First-principles data

r²SCAN predicts that rhombohedral Ca₂Pt₃Zn in R-3m (remark: metallic, and in good metals electrons carry most of the heat) has an electronic thermal conductivity by Wiedemann Franz at 300 K of 49 W/(m K), a bulk over shear modulus of 2.34, a longitudinal sound speed of 4.20 km/s, a transverse sound speed of 2.19 km/s, a mean sound speed of 2.45 km/s, a Debye temperature of 276 K and a minimum lattice thermal conductivity of 0.69 W/(m K).